Computed values

- CdGaSbSe(112̄0) surface (R3m, #160), 19.4 Å slab: PBEsol calculated smallest valence-to-conduction band gap at the same k-point 0.660 eV
- CuInS₂(010) surface (Pna2₁, #33), terminated by S over CuIn: r²SCAN specific surface energy 0.50 J m⁻²
- Sr₂InAlSe₅ (Cmc2₁, #36): r2SCAN+rVV10 shifted to the HSE06 gap RI at 589 nm (along a) 2.74, refractive index along the b axis at 589 nm 2.69, RI at 589 nm (along c) 2.76
- Y₃Rh₂Sb₃ (R3m, #160): r²SCAN mean atomic volume 23.7 Å^3/atom